Simulation summary

HSE06 hybrid DFT predicts that VCr<sub>3</sub>Se<sub>5</sub>S (#1) has a net magnetic moment μ of 1.10 Bohr magnetons per atom.